Simulation summary

ThCr2Si2-type RbCo2Se2 [I4/mmm] by DFT-r2SCAN => electric field gradient V_zz at Rb -3.70 ×10²¹ V/m², Rb quadrupolar asymmetry parameter η_Q 0.54, absolute value of eQV_zz/h at the rubidium nucleus 12.0 MHz, highest Rb NQR frequency 6.26 MHz, electric field gradient V_zz at Co 8.81 ×10²¹ V/m², Co quadrupolar asymmetry parameter η_Q 0.43
K₈Na₃Tl₁₃ [R3̄m] by DFT-r2SCAN => electric field gradient V_zz at Na -1.26 ×10²¹ V/m², Na quadrupolar asymmetry parameter η_Q 0.36, absolute value of eQV_zz/h at the sodium nucleus 3.16 MHz, highest Na NQR frequency 1.61 MHz
MnP₃ [Pnma] by DFT-r2SCAN => electric field gradient V_zz at Mn 4.46 ×10²¹ V/m², Mn quadrupolar asymmetry parameter η_Q 0.29, absolute value of eQV_zz/h at the manganese nucleus 35.6 MHz, highest Mn NQR frequency 10.5 MHz
La₆In₅Ge [Cmmm] by DFT-r2SCAN => electric field gradient V_zz at Ge -6.89 ×10²¹ V/m², Ge quadrupolar asymmetry parameter η_Q 0.06, absolute value of eQV_zz/h at the germanium nucleus 32.6 MHz, highest Ge NQR frequency 5.44 MHz
BaSr₂Y₂Cu₂PtO₁₀ [Cm] by r2SCAN+U => electric field gradient V_zz at Ba 11.6 ×10²¹ V/m², Ba quadrupolar asymmetry parameter η_Q 0.16, absolute value of eQV_zz/h at the barium nucleus 66.5 MHz, highest Ba NQR frequency 33.4 MHz
Ba2CaWO6 [Fm-3m] by DFT-r2SCAN => electric field gradient V_zz at Ba 0.00 ×10²¹ V/m², electric field gradient V_zz at Ca 0.00 ×10²¹ V/m², electric field gradient V_zz at W 0.00 ×10²¹ V/m², electric field gradient V_zz at O -0.35 ×10²¹ V/m², O quadrupolar asymmetry parameter η_Q 0.00, absolute value of eQV_zz/h at the oxygen nucleus 0.214 MHz
Cs₂LiHfSb₂ [Ibam] by r2SCAN+rVV10 => electric field gradient V_zz at Sb 12.2 ×10²¹ V/m², Sb quadrupolar asymmetry parameter η_Q 0.26, absolute value of eQV_zz/h at the antimony nucleus 161 MHz, highest Sb NQR frequency 47.6 MHz
Mg₂AgAl₂ [C2/m] by DFT-r2SCAN => electric field gradient V_zz at Al 1.76 ×10²¹ V/m², Al quadrupolar asymmetry parameter η_Q 0.83, absolute value of eQV_zz/h at the aluminum nucleus 6.25 MHz, highest Al NQR frequency 1.70 MHz
C₁₄H₂₄Si₂ [C2/m] by r2SCAN+rVV10 => electric field gradient V_zz at Si 3.36 ×10²¹ V/m², Si quadrupolar asymmetry parameter η_Q 0.06
CuMn5Se8 [F-43m] by DFT-r2SCAN => electric field gradient V_zz at Cu 0.00 ×10²¹ V/m²
Ba₅Pt₂In [Immm] by DFT-r2SCAN => electric field gradient V_zz at In 9.63 ×10²¹ V/m², In quadrupolar asymmetry parameter η_Q 0.87, absolute value of eQV_zz/h at the indium nucleus 180 MHz, highest In NQR frequency 28.0 MHz
ScZrNiCu [Amm2] by DFT-r2SCAN => electric field gradient V_zz at Sc -1.81 ×10²¹ V/m², Sc quadrupolar asymmetry parameter η_Q 0.73, absolute value of eQV_zz/h at the scandium nucleus 9.64 MHz, highest Sc NQR frequency 1.95 MHz, electric field gradient V_zz at Zr 1.48 ×10²¹ V/m², Zr quadrupolar asymmetry parameter η_Q 0.91
CoPd₂Pt [P4mm] by DFT-r2SCAN => electric field gradient V_zz at Co -5.67 ×10²¹ V/m², Co quadrupolar asymmetry parameter η_Q 0.00, absolute value of eQV_zz/h at the cobalt nucleus 57.6 MHz, highest Co NQR frequency 12.3 MHz
CrAm₆Si₂S₁₄ [P3] by DFT-r2SCAN => electric field gradient V_zz at Cr 0.85 ×10²¹ V/m², Cr quadrupolar asymmetry parameter η_Q 0.00, absolute value of eQV_zz/h at the chromium nucleus 3.09 MHz, highest Cr NQR frequency 1.55 MHz
CaMoNiP₂ [I4̄m2] by DFT-r2SCAN => electric field gradient V_zz at Ca -1.38 ×10²¹ V/m², Ca quadrupolar asymmetry parameter η_Q 0.00, absolute value of eQV_zz/h at the calcium nucleus 1.36 MHz, highest Ca NQR frequency 0.292 MHz, electric field gradient V_zz at Mo 3.62 ×10²¹ V/m², Mo quadrupolar asymmetry parameter η_Q 0.00
Mn3Ga2Al [Cmmm] by DFT-r2SCAN => electric field gradient V_zz at Ga -3.26 ×10²¹ V/m², Ga quadrupolar asymmetry parameter η_Q 0.07, absolute value of eQV_zz/h at the gallium nucleus 13.5 MHz, highest Ga NQR frequency 6.74 MHz, electric field gradient V_zz at Al -1.28 ×10²¹ V/m², Al quadrupolar asymmetry parameter η_Q 0.02
Mo2CrRh9 [P4/mmm] by DFT-r2SCAN => electric field gradient V_zz at Mo 0.56 ×10²¹ V/m², Mo quadrupolar asymmetry parameter η_Q 0.00, absolute value of eQV_zz/h at the molybdenum nucleus 0.297 MHz, highest Mo NQR frequency 0.089 MHz, electric field gradient V_zz at Cr 0.43 ×10²¹ V/m², Cr quadrupolar asymmetry parameter η_Q 0.00
V₂MoFe [P4/mmm] by DFT-r2SCAN => electric field gradient V_zz at V 0.79 ×10²¹ V/m², V quadrupolar asymmetry parameter η_Q 0.00, absolute value of eQV_zz/h at the vanadium nucleus 0.989 MHz, highest V NQR frequency 0.212 MHz, electric field gradient V_zz at Mo 4.53 ×10²¹ V/m², Mo quadrupolar asymmetry parameter η_Q 0.00
BaAlGe [P6̄m2] by DFT-r2SCAN => electric field gradient V_zz at Ba -0.34 ×10²¹ V/m², Ba quadrupolar asymmetry parameter η_Q 0.00, absolute value of eQV_zz/h at the barium nucleus 1.92 MHz, highest Ba NQR frequency 0.959 MHz, electric field gradient V_zz at Al -0.10 ×10²¹ V/m², Al quadrupolar asymmetry parameter η_Q 0.00
AgFeV2O7 [P-1] by r2SCAN+U => electric field gradient V_zz at Ag -11.0 ×10²¹ V/m², Ag quadrupolar asymmetry parameter η_Q 0.37, electric field gradient V_zz at Fe 0.62 ×10²¹ V/m², Fe quadrupolar asymmetry parameter η_Q 0.57
In2NbCl4F2 [C2/m] by r2SCAN+rVV10 => electric field gradient V_zz at F 2.38 ×10²¹ V/m², F quadrupolar asymmetry parameter η_Q 0.32
Nd₃TiSb₅ [P6₃/mcm] by r2SCAN+rVV10 => electric field gradient V_zz at Ti -4.24 ×10²¹ V/m², Ti quadrupolar asymmetry parameter η_Q 0.00, absolute value of eQV_zz/h at the titanium nucleus 25.3 MHz, highest Ti NQR frequency 5.43 MHz
CuSbAsO₆ [C2/c] by r2SCAN+U => electric field gradient V_zz at Cu -20.5 ×10²¹ V/m², Cu quadrupolar asymmetry parameter η_Q 0.78, absolute value of eQV_zz/h at the copper nucleus 109 MHz, highest Cu NQR frequency 59.9 MHz, electric field gradient V_zz at Sb 9.47 ×10²¹ V/m², Sb quadrupolar asymmetry parameter η_Q 0.91
ordered Sn₀.₅Ge₀.₅Se₂ [P4̄2c] by r2SCAN+rVV10 => electric field gradient V_zz at Se -41.4 ×10²¹ V/m², Se quadrupolar asymmetry parameter η_Q 0.40
ScTiNi4Ga2 [P-6m2] by DFT-r2SCAN => electric field gradient V_zz at Sc -2.74 ×10²¹ V/m², Sc quadrupolar asymmetry parameter η_Q 0.00, absolute value of eQV_zz/h at the scandium nucleus 14.6 MHz, highest Sc NQR frequency 3.12 MHz, electric field gradient V_zz at Ti -3.37 ×10²¹ V/m², Ti quadrupolar asymmetry parameter η_Q 0.00
V₅RhIr₄ [P4/mmm] by DFT-r2SCAN => electric field gradient V_zz at Rh 4.56 ×10²¹ V/m², Rh quadrupolar asymmetry parameter η_Q 0.00
RbCrSnO₄ [Pm] by r2SCAN+U => electric field gradient V_zz at Rb -11.1 ×10²¹ V/m², Rb quadrupolar asymmetry parameter η_Q 0.35, absolute value of eQV_zz/h at the rubidium nucleus 36.0 MHz, highest Rb NQR frequency 18.3 MHz, electric field gradient V_zz at Cr 1.83 ×10²¹ V/m², Cr quadrupolar asymmetry parameter η_Q 0.31
V₄P₂N [Pbam] by DFT-r2SCAN => electric field gradient V_zz at P -3.86 ×10²¹ V/m², P quadrupolar asymmetry parameter η_Q 0.90, electric field gradient V_zz at N 0.54 ×10²¹ V/m², N quadrupolar asymmetry parameter η_Q 0.71, absolute value of eQV_zz/h at the nitrogen nucleus 0.268 MHz, highest N NQR frequency 0.248 MHz
Cs₂CdFe(CN)₆ [Fm3̄m] by DFT-r2SCAN => electric field gradient V_zz at Cs 0.00 ×10²¹ V/m², electric field gradient V_zz at Cd 0.00 ×10²¹ V/m², electric field gradient V_zz at Fe 0.00 ×10²¹ V/m², electric field gradient V_zz at C -6.26 ×10²¹ V/m², C quadrupolar asymmetry parameter η_Q 0.00, electric field gradient V_zz at N -5.53 ×10²¹ V/m²
Sr₂Eu₂Bi₂O [I4/mmm] by r2SCAN+rVV10 => electric field gradient V_zz at O 3.64 ×10²¹ V/m², O quadrupolar asymmetry parameter η_Q 0.00, absolute value of eQV_zz/h at the oxygen nucleus 2.26 MHz, highest O NQR frequency 0.677 MHz
β-PbAlO(BO₃) by DFT-r2SCAN => electric field gradient V_zz at Pb -25.9 ×10²¹ V/m², Pb quadrupolar asymmetry parameter η_Q 0.93, electric field gradient V_zz at B 2.62 ×10²¹ V/m², B quadrupolar asymmetry parameter η_Q 0.06, absolute value of eQV_zz/h at the boron nucleus 2.57 MHz, highest B NQR frequency 1.29 MHz
Sr₂MnInTe₅ [Cmc2₁] by r2SCAN+rVV10 => electric field gradient V_zz at Mn 1.65 ×10²¹ V/m², Mn quadrupolar asymmetry parameter η_Q 0.08, absolute value of eQV_zz/h at the manganese nucleus 13.2 MHz, highest Mn NQR frequency 3.95 MHz, electric field gradient V_zz at In -5.95 ×10²¹ V/m², In quadrupolar asymmetry parameter η_Q 0.93